Within hybrid DFT (HSE06), orthorhombic Sr₂SiO₄ (space group Fddd) is found to have a volume of the unit cell of 847.1 Å³ and a number of formula units Z of 8.
infinite-layer CuBaO₂ was studied in DFT (r2SCAN), where its volume of the conventional unit cell (Z = 1) equals 60.28 Å³.
Within DFT (PBEsol), W2MoPd (space group P4/mmm) is found to have a conventional cell volume of 61.37 Å³, a number of formula units Z of 1 and a volume per atom of 15.34 Å³.
cubic PdFe (space group Pm-3m) was studied in PET-OMat-S (machine-learned potential) (remark: not the ground state), where its unit cell volume (2 atoms) equals 28.27 Å³.
hexagonal Pb₃FeO₅H (space group P6₃) was studied in r²SCAN+U, where its conventional cell volume (20 atoms) equals 294.6 Å³.
Within PET-OMAD-S (machine-learned potential), rhombohedral Pb₄SSeTe₂ (space group R3m) is found to have a unit cell volume (hexagonal axes, 24 atoms) of 746.8 Å³.
Li2Ga2TeS3 (space group C2) was studied in r²SCAN+rVV10, where its unit cell volume equals 349.4 Å³ and its number of formula units Z equals 2.
Within DFT (PBE), Sm2Mn17C2 (space group C2/m) is found to have a unit cell volume (Z = 2) of 528.4 Å³ and a volume per atom of 12.58 Å³.
Within SCAN+rVV10, rhombohedral LaH₂Br (space group R-3m) is found to have a unit cell volume (hexagonal axes, Z = 6) of 445.6 Å³ and a volume per atom of 18.57 Å³.
PbAl2S4 (space group I422) was studied in DFT (r2SCAN), where its volume of the conventional unit cell (Z = 2) equals 326.6 Å³.
tetragonal Al₄Ru₂Ti₃Sc₃ (space group I4/mmm) was studied in DFT (PBEsol), where its volume of the conventional unit cell equals 393.1 Å³, its number of formula units Z equals 2 and its volume per atom equals 16.38 Å³.
Within hybrid DFT (HSE06), ThOSe (space group P4/nmm) is found to have a cell volume V (6 atoms) of 113.8 Å³.
Within hybrid DFT (HSE06), cubic ZnAgRhY (space group F-43m) is found to have a cell volume (16 atoms) of 291.5 Å³.
Within DFT (PBEsol), rhombohedral RhLa₂CaO₆ (space group R-3) is found to have a unit cell volume (hexagonal axes) of 400.9 Å³, a number of atoms in the cell of 30 and a volume per atom of 13.36 Å³.
Within hybrid DFT (HSE06), orthorhombic VCu₂RbS₄ (space group Ama2) is found to have a volume of the unit cell of 762.2 Å³ and a number of formula units Z of 4.
tetragonal Pt₂HfCo₂ (space group I4/mmm) was studied in MACE-MPA-0 (machine-learned potential), where its cell volume (10 atoms) equals 157.6 Å³.